First-principles data

Q: What does HSE06 give for a substitutional Ba impurity at the Ca site (4-fold site) in Ga₃Ca₅ (space group Fmmm) (site fraction 1/20) (remark: doubtful: it includes the strain energy of another functional's geometry)?
A: The substitution energy is 0.39 eV.

Q: What does MACE-MPA-0 (machine-learned potential) give for a substitutional Ti impurity at the Ga site in GaAs (site fraction 1/16)?
A: The substitution energy is 0.58 eV.

Task: estimate the HSE06 result for Hf substituting for Ta in TaNb3W3Mo (space group R3m) (1 in 4).
Answer: substitution energy 0.78 eV

Q: What does LDA give for a substitutional Na impurity at the Pt site in In₂Pt (space group Fm3̄m) (site fraction 1/8) (remark: doubtful: it includes the strain energy of another functional's geometry)?
A: The substitution energy is 2.56 eV.

Q: What does MACE-MPA-0 (machine-learned potential) give for Co substituting for V in A15 V3Pd (space group Pm-3n) (1 in 24)?
A: The substitution energy is 0.32 eV.

Task: estimate the PBEsol result for a substitutional Nb impurity at the vanadium site in VP₂O₇ (space group P2₁) (site fraction 1/4).
Answer: substitution energy -1.69 eV

Q: What does optPBE-vdW give for a substitutional Zn impurity at the Au site (6-fold site) in In₂CuAu₇Sb₂ (space group Fmmm) (site fraction 1/14) (remark: doubtful)?
A: The substitution energy is 0.39 eV.

Q: What does r2SCAN+SOC give for a substitutional Bi impurity at the Si site in Pd₅Y₂Si₂ (space group P4/mmm) (site fraction 1/8) (remark: doubtful: it includes the strain energy of another functional's geometry)?
A: The substitution energy is 2.15 eV.

Task: estimate the r2SCAN result for a substitutional Zr impurity at the Ti site (site 1 of 2) in Ti₃Cu₂O₈ (space group C2/m) (site fraction 1/6) (remark: not the ground state).
Answer: substitution energy -0.28 eV

Q: What does r2SCAN+D4 give for a substitutional Ga impurity at the Cd site (site 1 of 3) in Zn₂HgCd₃S₆ (space group P3m1) (site fraction 1/12)?
A: The substitution energy is 0.97 eV.

Task: estimate the PBEsol+D3 result for a substitutional Cu impurity at the Zn site in Zn₃N₂ (space group Ia3̄) (site fraction 1/24) (remark: doubtful: it includes the strain energy of another functional's geometry).
Answer: substitution energy 1.78 eV

Q: What does LDA give for Hg substituting for In in CuAu-ordered CuInS2 (space group P-4m2) (1 in 8) (remark: doubtful: it includes the strain energy of another functional's geometry)?
A: The substitution energy is 1.15 eV.

Task: estimate the r2SCAN+rVV10+SOC result for a substitutional Pb impurity at the Ga site in GaRh₃Y₂Ge₄ (space group P4̄m2) (site fraction 1/4) (remark: doubtful: it includes the strain energy of another functional's geometry).
Answer: substitution energy 1.49 eV

Task: estimate the MACE-MPA-0 (machine-learned potential) result for a substitutional Ti impurity at the Mo site in D019 Ir₃Mo (site fraction 1/6).
Answer: substitution energy -1.24 eV

Task: estimate the PET-MAD-S 1.6 (machine-learned potential) result for Ga substituting for Si in Zr2Ti2GeSi (space group P4mm) (1 in 4).
Answer: substitution energy 0.86 eV

Task: estimate the SG4 result for a substitutional Sb impurity at the Te site in Sn₂SSe₂Te (space group C2/m) (site fraction 1/4).
Answer: substitution energy 0.88 eV

Task: estimate the TPSS result for a substitutional Sb impurity at the Te site (site 2 of 2) in ordered GeSe₀.₂₅Te₀.₇₅ (space group Cm) (site fraction 1/9) (remark: doubtful: it includes the strain energy of another functional's geometry).
Answer: substitution energy 0.66 eV

Task: estimate the PET-MAD-S 1.6 (machine-learned potential) result for a substitutional Zr impurity at the Ta site (site 2 of 2) in Ta₃N₅ (space group Cmcm) (site fraction 1/18).
Answer: substitution energy -0.47 eV

Q: What does optB88-vdW give for a substitutional Ga impurity at the Ge site (3-fold site) in Ag₂Ca₃Ge₄ (space group C2/m) (site fraction 1/12) (remark: doubtful: it includes the strain energy of another functional's geometry)?
A: The substitution energy is -0.06 eV.

Task: estimate the PBEsol result for a substitutional Ca impurity at the Na site in NaCsPH (space group P3m1) (site fraction 1/9).
Answer: substitution energy -0.05 eV

Q: What does PET-MAD-S 1.6 (machine-learned potential) give for a substitutional In impurity at the Sc site (site 2 of 2) in AlSc₂N₃ (space group Pmmn) (site fraction 1/16)?
A: The substitution energy is 4.84 eV.

Q: What does HSE06 give for a substitutional Hg impurity at the Al site in delafossite AlAgO₂ (space group R3̄m) (site fraction 1/7) (remark: doubtful: it includes the strain energy of another functional's geometry)?
A: The substitution energy is 10.20 eV.

Q: What does GAM give for a substitutional Bi impurity at the Cu site (site 1 of 2) in enargite-type Cu₃SbS₄ (site fraction 1/12) (remark: doubtful: it includes the strain energy of another functional's geometry)?
A: The substitution energy is 0.80 eV.

Q: What does BEEF-vdW give for a substitutional Ge impurity at the Ga site in Ga₂PdPtCa (space group I4̄m2) (site fraction 1/10) (remark: doubtful: it includes the strain energy of another functional's geometry)?
A: The substitution energy is 0.13 eV.

Q: What does r2SCAN+SOC give for In substituting for Ag in Pd5AgP (space group P4/mmm) (1 in 4) (remark: doubtful: it includes the strain energy of another functional's geometry)?
A: The substitution energy is -1.97 eV.

Q: What does HSE06 give for Bi substituting for Nb in wolframite-type ScNbO4 (space group P2/c) (1 in 4)?
A: The substitution energy is 7.60 eV.

Q: What does AM05 give for a substitutional S impurity at the Cl site in Ba₄As₂ClI (space group P2/m) (site fraction 1/4) (remark: doubtful: it includes the strain energy of another functional's geometry)?
A: The substitution energy is 1.57 eV.

Q: What does r2SCAN give for a substitutional Os impurity at the Ru site in RuCaO₄ (space group I4₁/amd) (site fraction 1/8) (remark: doubtful: two programs disagree under PBEsol)?
A: The substitution energy is -0.30 eV.

Q: What does LDA give for a substitutional Cl impurity at the Se site (3-fold site) in Bi₁₀Se₃ (space group R3̄m) (site fraction 1/12) (remark: doubtful: it includes the strain energy of another functional's geometry)?
A: The substitution energy is -0.55 eV.

Q: What does PBEsol give for a substitutional Ga impurity at the In site in InNb (space group I4/mmm) (site fraction 1/12)?
A: The substitution energy is -0.16 eV.

Task: estimate the r2SCAN result for N substituting for O (next to 1 Hf and 2 V) in V4HfTiO10 (space group Amm2) (1 in 30).
Answer: substitution energy 3.25 eV

Task: estimate the OFR2 result for a substitutional Ag impurity at the Fe site (site 2 of 4) in Fe₁₃Ge₃ (space group Pm3̄m) (site fraction 1/26) (remark: doubtful: it includes the strain energy of another functional's geometry).
Answer: substitution energy 1.91 eV